HoMn3N3 (Cm)
functional: DFT-r2SCAN
volume of the conventional unit cell: 173.3 Å³
number of formula units Z: 2

Cs2NaAsBr2Cl4 (I4/mmm, tetragonal)
functional: PET-MAD-S 1.6 (machine-learned potential)
volume of the conventional unit cell: 617.0 Å³
number of atoms in the cell: 20

CoNi3 intermetallic (R-3m, rhombohedral)
functional: DFT-PBEsol
volume of the conventional unit cell (hexagonal axes, Z = 3): 124.4 Å³
volume per atom: 10.37 Å³

ordered In0.5Ga0.5Sb (P3m1, trigonal)
functional: DFT-r2SCAN
volume of the conventional unit cell: 128.1 Å³
number of atoms in the cell: 4

Zr2CoNi intermetallic (P2_1/m, monoclinic)
functional: DFT-r2SCAN
volume of the conventional unit cell (8 atoms): 130.0 Å³
volume per atom: 16.25 Å³

potassium barium iridium oxide (K3Ba3IrO8) (R-3m, rhombohedral)
functional: DFT-r2SCAN
volume of the conventional unit cell (hexagonal axes): 901.8 Å³
number of formula units Z: 3

Sc4SbTeSeS (P2/m, monoclinic)
functional: DFT-r2SCAN
volume of the conventional unit cell (8 atoms): 176.5 Å³

Cu3PTe4 (I-42m, tetragonal)
functional: MACE-MPA-0 (machine-learned potential)
volume of the conventional unit cell: 420.1 Å³
number of formula units Z: 2

SbB3N3F3 (P1, triclinic)
functional: r2SCAN+rVV10
volume of the conventional unit cell: 249.6 Å³
number of atoms in the cell: 20

potassium nickel chloride (KNiCl3) (Pm-3m, cubic)
functional: DFT-HSE06
remark: not the ground state; doubtful
volume of the conventional unit cell: 105.8 Å³
number of atoms in the cell: 5
volume per atom: 21.16 Å³

Ba2OS (R-3m, rhombohedral)
functional: LAK
volume of the conventional unit cell (hexagonal axes): 329.2 Å³
number of atoms in the cell: 12
volume per atom: 27.43 Å³

strontium palladium silicide (SrPdSi3) (I4mm, tetragonal)
functional: DFT-r2SCAN
volume of the conventional unit cell: 186.0 Å³
number of atoms in the cell: 10
volume per atom: 18.60 Å³

strontium hafnium sulfide (SrHfS3) (P4mm, tetragonal)
functional: DFT-PBEsol
volume of the conventional unit cell (Z = 1): 120.4 Å³

Mn3Fe2SiO8 (Imm2)
functional: r2SCAN+U
volume of the conventional unit cell (Z = 2): 304.4 Å³

lithium calcium silver chloride (LiCa2AgCl6) (R3, rhombohedral)
functional: DFT-PBEsol
volume of the conventional unit cell (hexagonal axes): 710.8 Å³
number of atoms in the cell: 30

Ba4PtSn (C2/c)
functional: DFT-r2SCAN
volume of the conventional unit cell: 1037 Å³
number of formula units Z: 4
volume per atom: 43.22 Å³

NbZrCN (R3m, rhombohedral)
functional: rev-vdW-DF2
volume of the conventional unit cell (hexagonal axes, 12 atoms): 140.0 Å³

ScPd2InGa2 intermetallic (P-3m1, trigonal)
functional: r2SCAN+D3(BJ)
volume of the conventional unit cell: 101.4 Å³
number of formula units Z: 1

potassium yttrium sulfide (KYS2) (P6_3/mmc, hexagonal)
functional: r2SCAN+rVV10
volume of the conventional unit cell (Z = 2): 204.2 Å³

Nd3Pt3Bi4 (I-43d)
functional: DFT-r2SCAN
volume of the conventional unit cell: 1037 Å³
number of atoms in the cell: 40
volume per atom: 25.92 Å³

Ga8P5As2Sb (R3m, rhombohedral)
functional: DFT-PBEsol
volume of the conventional unit cell (hexagonal axes): 1042 Å³
number of formula units Z: 3

cubic Laves phase ZrFe2
functional: DFT-r2SCAN
volume of the conventional unit cell (Z = 8): 357.6 Å³

calcium vanadium oxide (Ca2VO4) (I4/mmm, tetragonal)
functional: DFT-HSE06
volume of the conventional unit cell: 168.6 Å³
number of atoms in the cell: 14

Li8Sr8Mg2Ga8Al13SiN31 (P1, triclinic)
functional: DFT-r2SCAN
volume of the conventional unit cell (Z = 1): 847.7 Å³

L12 TiPt3
functional: rMS-RPBEl
volume of the conventional unit cell: 59.59 Å³
number of atoms in the cell: 4

Hg2Cd2S3Te (P4mm)
functional: PET-OMat-S (machine-learned potential)
volume of the conventional unit cell: 201.0 Å³
number of formula units Z: 1
volume per atom: 25.13 Å³

ordered Ge0.5Si0.5O2 (P2_1/c, monoclinic)
functional: rigid-ion Morse (force field)
volume of the conventional unit cell (12 atoms): 106.5 Å³

SnIn4Te7 (P-3m1)
functional: r2SCAN+rVV10
volume of the conventional unit cell: 376.0 Å³
number of atoms in the cell: 12

10H-ZnS (P6_3mc, hexagonal)
functional: PET-OMat-S (machine-learned potential)
volume of the conventional unit cell (20 atoms): 404.2 Å³
volume per atom: 20.21 Å³

EuAu2Al2 (P4/nmm)
functional: DFT-r2SCAN
volume of the conventional unit cell: 205.6 Å³
number of atoms in the cell: 10

Mg4Pt2GaSn intermetallic (P-6m2, hexagonal)
functional: DFT-PBEsol
volume of the conventional unit cell (Z = 1): 148.0 Å³

Pt8Sn intermetallic (P-31m, trigonal)
functional: DFT-r2SCAN
volume of the conventional unit cell (Z = 1): 141.4 Å³